DFT results

Within r2SCAN, Sn₂ZnTb (#129) is found to have a zz component of the Zn electric-field-gradient tensor in its principal axis system of -1.63 ×10²¹ V/m², an electric field gradient asymmetry η at the zinc nucleus of 0.00, a Zn quadrupolar coupling constant CQ (absolute value) of 4.81 MHz and a max. NQR freq. (Zn) of 1.44 MHz.
LaPtAg (Pmma) was studied in r2SCAN, where its zz component of the La electric-field-gradient tensor in its principal axis system equals -4.12 ×10²¹ V/m², its electric field gradient asymmetry η at the lanthanum nucleus equals 0.90, its La quadrupolar coupling constant CQ (absolute value) equals 20.5 MHz, its max. NQR freq. (La) equals 4.02 MHz, its zz component of the Ag electric-field-gradient tensor in its principal axis system equals 10.5 ×10²¹ V/m² and its electric field gradient asymmetry η at the silver nucleus equals 0.89.
ruthenarsenite (ruthenium arsenide) was studied in r2SCAN, where its zz component of the Ru electric-field-gradient tensor in its principal axis system equals 6.59 ×10²¹ V/m², its electric field gradient asymmetry η at the ruthenium nucleus equals 0.69, its Ru quadrupolar coupling constant CQ (absolute value) equals 73.3 MHz, its max. NQR freq. (Ru) equals 20.4 MHz, its zz component of the As electric-field-gradient tensor in its principal axis system equals -11.0 ×10²¹ V/m² and its electric field gradient asymmetry η at the arsenic nucleus equals 0.34.
Zr3Ti4 (P63/m) was studied in r2SCAN, where its zz component of the Zr electric-field-gradient tensor in its principal axis system equals 5.35 ×10²¹ V/m², its electric field gradient asymmetry η at the zirconium nucleus equals 0.59, its Zr quadrupolar coupling constant CQ (absolute value) equals 22.8 MHz and its max. NQR freq. (Zr) equals 6.45 MHz.